Calculated properties

r2SCAN+rVV10 gives Cr2RuS5 (space group P63/mmc) a unit cell volume of 289.0 Å³ and a number of formula units Z of 2.

rVV10 gives In2SeS (space group R3m) a unit cell volume (hexagonal axes) of 693.4 Å³ and a number of formula units Z of 6.